Computed values

orthorhombic O4PdSc2 (Immm, No. 71); r2SCAN; volume of the conventional unit cell (Z = 2) 175.6 Å³; volume per atom 12.54 Å³
TaTiCo6 (P-6m2); r2SCAN; volume of the conventional unit cell 92.02 Å³; number of atoms in the cell 8; volume per atom 11.50 Å³
monoclinic AgNi4PdSn8 (C2/m, No. 12); r2SCAN; volume of the conventional unit cell (Z = 2) 543.8 Å³; volume per atom 19.42 Å³
orthorhombic HfO6Pb2Ti (Pmm2, No. 25); SevenNet-0 (machine-learned potential); volume of the conventional unit cell 139.7 Å³; number of formula units Z 1
orthorhombic As3Ga3In2Sb2 (Imm2, No. 44); MACE-MPA-0 (machine-learned potential); volume of the conventional unit cell (20 atoms) 570.4 Å³
monoclinic Ba2CdIn2O6 (C2/m, No. 12); r2SCAN; volume of the conventional unit cell (22 atoms) 388.2 Å³; volume per atom 17.64 Å³
BaCaBiH (P-6m2); r2SCAN-L; volume of the conventional unit cell 116.9 Å³; number of formula units Z 1
rhombohedral CoZrF6 (cobalt hexafluorozirconate) (R-3m, No. 166); r2SCAN+U; volume of the conventional unit cell (hexagonal axes, 24 atoms) 396.5 Å³
orthorhombic C2CeFe2 (Fddd, No. 70); r2SCAN; volume of the conventional unit cell (Z = 8) 454.0 Å³
RbVBr6 (C2/m); HSE06; volume of the conventional unit cell (16 atoms) 593.0 Å³
full-Heusler MnRh2Si; LDA; volume of the conventional unit cell 203.3 Å³; number of formula units Z 4
Ni5IrGe3 (Amm2); r2SCAN; volume of the conventional unit cell (18 atoms) 218.0 Å³
orthorhombic FO5V3 (Pmn21, No. 31); r2SCAN; volume of the conventional unit cell 182.7 Å³; number of formula units Z 2
NbP (Fm-3m); PBEsol; volume of the conventional unit cell (8 atoms) 126.5 Å³
stishovite (silica) (P42/mnm, No. 136); MACE-MPA-0+D3(BJ) (machine-learned potential); volume of the conventional unit cell (Z = 2) 47.92 Å³
tetragonal CoCsK2O4 (I-42m, No. 121); r2SCAN+U; volume of the conventional unit cell (Z = 2) 311.5 Å³
cubic InPdSn (F-43m, No. 216); PET-OMat-S (machine-learned potential); volume of the conventional unit cell (12 atoms) 276.4 Å³
SrAuSn2 (Cmcm); r2SCAN; volume of the conventional unit cell 443.0 Å³; number of formula units Z 4
trigonal Br6CsNaNb (P-31c, No. 163); r2SCAN+rVV10; volume of the conventional unit cell 697.1 Å³; number of atoms in the cell 18; volume per atom 38.73 Å³
Hf2RhIrAs2 (Pm); r2SCAN; volume of the conventional unit cell 447.6 Å³; number of formula units Z 4; volume per atom 18.65 Å³
EuBrCl (P4/nmm); r2SCAN+rVV10; volume of the conventional unit cell (Z = 2) 178.6 Å³; volume per atom 29.77 Å³
rhombohedral HfN5Zr4 (R-3m, No. 166); PET-OMat-S (machine-learned potential); volume of the conventional unit cell (hexagonal axes) 361.3 Å³; number of atoms in the cell 30; volume per atom 12.04 Å³
hexagonal InPt5 (P-62m, No. 189); r2SCAN; volume of the conventional unit cell (Z = 1) 95.87 Å³
monoclinic Fe7O10 (C2/m, No. 12); r2SCAN; volume of the conventional unit cell 370.3 Å³; number of atoms in the cell 34; volume per atom 10.89 Å³
VCr2C2 (Cmcm); r2SCAN; volume of the conventional unit cell (20 atoms) 190.6 Å³
monoclinic Ge4Ir3Zr (Pm, No. 6); PET-OMat-S (machine-learned potential); volume of the conventional unit cell 137.0 Å³; number of formula units Z 1; volume per atom 17.13 Å³
LuCoSi (P4/nmm); PET-OMat-S (machine-learned potential); volume of the conventional unit cell 98.92 Å³; number of formula units Z 2
rhombohedral H12MgO9Te (R3, No. 146); PBEsol; volume of the conventional unit cell (hexagonal axes) 589.4 Å³; number of formula units Z 3; volume per atom 8.542 Å³
HfSi5C6 (P3m1); PBE; volume of the conventional unit cell 136.5 Å³; number of atoms in the cell 12
cubic CNSb2Ti6 (Fm-3m, No. 225); PBE; volume of the conventional unit cell (Z = 4) 605.2 Å³; volume per atom 15.13 Å³
Ca2ZnCoSi4O12 (C2); PET-OMat-S (machine-learned potential); volume of the conventional unit cell 461.9 Å³; number of formula units Z 2
Nb8Ru3Cu5 (P4mm); PBEsol; volume of the conventional unit cell 241.2 Å³; number of atoms in the cell 16